First-principles data

Formula	Symmetry	Functional	Remark	Result
ScSbTe	P4/nmm	r2SCAN+rVV10	-	unit cell volume 151.4 Å³; number of formula units Z 2
V4S7Se	R3m	SevenNet-l3i5 (machine-learned potential)	-	unit cell volume (hexagonal axes) 668.7 Å³; number of formula units Z 3
MgAgNiAl	F-43m	HISS	-	volume of the unit cell (16 atoms) 236.0 Å³
Al3P2As	Pmn21	LDA	-	unit cell volume 248.9 Å³; number of atoms in the cell 12
Cs2V2O5F2	C2/c	PBE+U	-	unit cell volume 1005 Å³; number of formula units Z 4
CrB	Cmcm	r2SCAN	-	unit cell volume 65.67 Å³; number of atoms in the cell 8
Pd3Sn	R-3m	TM	-	cell volume V (hexagonal axes, Z = 3) 189.6 Å³
Nb4ZnAlC2	P-6m2	PBEsol	-	unit cell volume (8 atoms) 114.6 Å³
CsAgPuS3	Cmcm	r2SCAN+rVV10	-	conventional cell volume 648.2 Å³; number of atoms in the cell 24
TiC	P63/mmc	MACE-MPA-0 (machine-learned potential)	-	volume of the unit cell (Z = 2) 48.40 Å³
Ti5Cr	P-1	r2SCAN	-	unit cell volume (6 atoms) 96.90 Å³
Sc6CuGa2	P-62m	r2SCAN	-	cell volume (Z = 1) 187.0 Å³; volume per atom 20.78 Å³
Cu2BrCl3	C2/m	r2SCAN+U+rVV10	-	unit cell volume 529.0 Å³; number of atoms in the cell 24
Mn2BiSe	C2/m	HSE06	-	unit-cell volume 183.7 Å³; number of formula units Z 2
Hf2Bi	I4/mmm	PBEsol	-	unit cell volume 272.7 Å³; number of atoms in the cell 12; volume per atom 22.72 Å³
Zr5Ge3	P63/mcm	r2SCAN	-	volume of the conventional unit cell 317.8 Å³; number of atoms in the cell 16
CaAsH	R3m	r2SCAN	-	volume of the unit cell (hexagonal axes, Z = 3) 172.4 Å³
FeV2O6	P42/mnm	r2SCAN	-	unit cell volume 176.4 Å³; number of atoms in the cell 18
ScZr5N6	C2/m	r2SCAN	-	volume of the conventional unit cell (Z = 2) 286.3 Å³
Ga4AlN4P	R3m	PBEsol	-	cell volume V (hexagonal axes, Z = 3) 381.7 Å³
ScSeCl	Pmmn	HSE06+D3	-	conventional cell volume (6 atoms) 152.1 Å³; volume per atom 25.35 Å³
V3ZnN2	P63/mmc	r2SCAN	-	cell volume V 126.9 Å³; number of formula units Z 2
Mg2Ni	I4/mcm	r2SCAN	-	volume of the unit cell 200.6 Å³; number of atoms in the cell 12; volume per atom 16.72 Å³
AuInSn2	P4mm	HISS+SOC	doubtful: it relaxed to a cell whose proportions differ from the given one's by over 8%	unit cell volume (Z = 1) 94.67 Å³; volume per atom 23.67 Å³
Cu2InAlO4	P2/m	r2SCAN	-	unit cell volume 94.19 Å³; number of formula units Z 1
Ni2Pd2GeSi	P4/mmm	MACE-MPA-0 (machine-learned potential)	-	cell volume V (12 atoms) 176.7 Å³; volume per atom 14.73 Å³
Ti3AlO	Cmcm	PBEsol	-	volume of the conventional unit cell 269.3 Å³; number of formula units Z 4; volume per atom 13.46 Å³
WMo(PO4)2	Cm	r2SCAN	-	volume of the conventional unit cell (24 atoms) 264.7 Å³
MoO2Se	P4/mmm	revPBE	-	unit cell volume (Z = 1) 74.57 Å³
Ag3Cu3AlSn	Pm	PBE	-	unit cell volume (8 atoms) 128.6 Å³
AuTaSbS5	P-1	r2SCAN+rVV10	-	cell volume 1497 Å³; number of atoms in the cell 64
Ti4CN	I-4m2	PET-OMat-S (machine-learned potential)	-	unit cell volume 157.6 Å³; number of formula units Z 2